At the MACE-MPA-0 (machine-learned potential) level, GaIn2AlN4 (I4/mmm, No. 139) shows a cell volume of 180.8 Å³ and a number of formula units Z of 2. According to DFT-r2SCAN, Ti2TcRu (Fm-3m, No. 225) has a cell volume (Z = 4) of 233.0 Å³. According to Stillinger-Weber (force field), Cd6SSeTe4 (P3m1, No. 156) has a cell volume of 375.0 Å³ and a number of atoms in the cell of 12. At the PET-OMat-S (machine-learned potential) level, TiMnPd6 (P4/mmm, No. 123) shows a cell volume of 120.7 Å³, a number of atoms in the cell of 8 and a volume per atom of 15.09 Å³. At the HSE06+D3 level, InSbS3 (Pnma) shows a cell volume of 449.6 Å³ and a number of atoms in the cell of 20. According to DFT-r2SCAN, AuTh2Nb3O12 (C2/c) has a cell volume of 972.0 Å³, a number of formula units Z of 4 and a volume per atom of 13.50 Å³. At the r2SCAN+rVV10 level, Cu2Pd3Te4 (P21/c, No. 14) shows a cell volume (Z = 2) of 367.9 Å³. According to rev-vdW-DF2, manganese triiodide (P63/mcm, No. 193) has a cell volume of 268.2 Å³, a number of formula units Z of 2 and a volume per atom of 33.53 Å³. At the r2SCAN+rVV10 level, cubic perovskite SrTaO3 shows a cell volume (Z = 1) of 65.05 Å³. At the HSE06+D3 level, MgBeTe2 (I-42d, No. 122) shows a cell volume of 417.9 Å³ and a number of formula units Z of 4. At the DFT-r2SCAN level, Co3Ga2Sn (P4/nmm, No. 129) shows a cell volume of 174.6 Å³ and a number of atoms in the cell of 12. At the DFT (LDA) level, WZ aluminum arsenide shows a cell volume of 89.49 Å³, a number of formula units Z of 2 and a volume per atom of 22.37 Å³.